DFT results

Fr2RbBiF6 (space group P21/c) by r2SCAN -> Vzz(Fr) -7.87 ×10²¹ V/m², asymmetry parameter of the electric field gradient at Fr 0.12, Vzz(Rb) 0.94 ×10²¹ V/m², asymmetry parameter of the electric field gradient at Rb 0.73, abs(CQ) for Rb 3.03 MHz, max. NQR freq. (Rb) 1.65 MHz
NiCu2O3 (space group Pmmn, No. 59) by r2SCAN -> K0 130 GPa
AgRuCa2N (space group P4/mmm, No. 123) by r2SCAN -> formation energy per atom -0.50 eV atom⁻¹
ZrLa2SrO6 (space group R3, No. 146) by r2SCAN -> hole effective mass in the ab plane 2.5 m_0, mh* along c 6.6 m_0
CoYGe3 (space group Cmmm, No. 65) by r2SCAN -> unscreened Drude plasma energy 3.72 eV, lowest principal unscreened plasma frequency 2.96 eV, position of the lowest plasmon resonance 16.94 eV, solar absorptance at zero transmittance 50 %, daylight transmission at 10 nm thickness 25 %, spectral extent of optical hyperbolicity 0.00 eV
Zn2BiSbO6 (space group R3, No. 146) by r2SCAN -> dE_g/dP -5.3 meV/GPa, calculated volumetric deformation potential of the energy gap 0.51 eV, bulk modulus under hydrostatic loading 96.7 GPa
SnNiSc (space group F-43m, No. 216) by vdW-DF3-opt1 -> electronic density of states near the Fermi level (within about 0.2 eV) 1.059 states/eV per atom, mean Fermi velocity ⟨vF⟩ 2.842 10⁵ m/s
PtCaSr2Ba (space group P4/mmm, No. 123) by MACE-MPA-0 (machine-learned potential) -> shear modulus (VRH average) 11.97 GPa, polycrystalline Young's modulus (Hill) 30.70 GPa, C11 49.28 GPa, C12 10.14 GPa, C13 13.29 GPa, C33 39.76 GPa
GaAlNAs (space group P2221) by PET-OMAD-S (machine-learned potential) -> Debye temperature ΘD from the average sound velocity 433.4 K
Al2Ba3Si2 (space group Immm, No. 71) by r2SCAN -> phonon cut-off frequency ν_max 369 cm⁻¹, centroid of the phonon DOS 155 cm⁻¹, ΘD from the first moment of the phonon DOS 298 K, widest gap in the phonon density of states 20 cm⁻¹, zero-point energy correction 28.9 meV atom⁻¹, isochoric specific heat capacity (298 K) 0.315 kJ/(kg K)
MnTl2Te3O12 (space group R-3m, No. 166) by r2SCAN -> absolute local spin moment on Mn including SOC 2.45 μB
HfBi2SrO6 (space group R3, No. 146) by r2SCAN shifted to the HSE06 gap -> direct-transition absorption onset at α = 1 × 10⁴ cm⁻¹ 4.25 eV, calculated absorption onset energy minus bandgap 0.08 eV, direct-transition absorption onset at α = 10 × 10⁴ cm⁻¹ 4.30 eV, α at 589 nm (direct transitions only) 0.00 per μm, ideal solar cell efficiency η (thickness L = 0.5 μm, direct absorption) 0.0 %
CrNa4O5 (space group I4, No. 79) by r2SCAN -> max. principal κL (300 K, BTE, r2SCAN) 3.18 W/(m K)
In3Ta2Ti4C3 (space group C2/c, No. 15) by r2SCAN -> DOS(EF) 0.43 per eV per atom
BaGa2Sn2 (space group I4/mmm) by r2SCAN -> real part of the dielectric function at 633 nm 2.5, ε2 at 633 nm 28
ordered BeTe0.5Se0.5 (space group I-42d, No. 122) by r2SCAN -> Fröhlich coupling constant α for holes 0.387, binding energy E_pol of a hole polaron 25 meV, average LO phonon energy 65 meV
Ag2LiSbS4 (space group I-4, No. 82), +1% uniaxial strain along [110], other dimensions held by DD-r2SCANH -> calculated band-gap energy 2.31 eV
Al2S2Se (space group I41md) by r2SCAN -> frequency of the lowest Γ-point optical mode (negative values denote imaginary frequencies) 65.02 cm⁻¹, average lattice thermal conductivity at 300 K 5.543 W/(m K), phonon thermal conductivity κph in the plane normal to c at 300 K 5.526 W/(m K), c-axis component of the lattice thermal conductivity tensor at 300 K 5.577 W/(m K), average lattice thermal conductivity of the isotopically pure crystal at 300 K 5.630 W/(m K)
ordered Hg0.5Zn0.5Cl (space group I4/mcm, No. 140) by r2SCAN+rVV10 -> electron eff. mass (ab plane) 0.63 m_0, electron effective mass along c 0.73 m_0
NbTbBa2O6 (space group I4/m, No. 87), at 300 K by r2SCAN -> median mean free path (MFP) of heat-conducting phonons 1.4 nm, κ-weighted median phonon speed 2.1 km/s, median phonon lifetime (heat-carrying modes) 0.66 ps
InCu3La4 (space group Pmm2, No. 25) by r2SCAN -> Vzz(In) 5.29 ×10²¹ V/m², asymmetry parameter of the electric field gradient at In 0.52, abs(CQ) for In 98.8 MHz, max. NQR freq. (In) 16.1 MHz
LiKSiAs2 (space group C2/m, No. 12) by r2SCAN -> potassium 3p occupation number per atom 6.0, occupied K 3p band centre relative to the VBM -15.15 eV, silicon 3p occupation number per atom 2.5, arsenic 4s occupation number per atom 1.6, occupied As 4s band centre relative to the VBM -10.83 eV, arsenic 4p occupation number per atom 4.1
C16H12BrMnN2O3S (space group P-1, No. 2) by r2SCAN+rVV10 shifted to the HSE06 gap -> calculated absorption onset energy minus bandgap 0.08 eV, direct-transition absorption onset at α = 10 × 10⁴ cm⁻¹ 2.90 eV, α at 589 nm (direct transitions only) 0.00 per μm, ideal solar cell efficiency η (thickness L = 0.5 μm, direct absorption) 11.2 %
CsPb2GaF8 (space group P-1) by r2SCAN -> hole effective mass at 9° from [01−1] 2.9 m_0, hole effective mass at 22° from [011] 3.5 m_0, effective hole mass along a direction tilted 11° from the normal to the b–c plane 16 m_0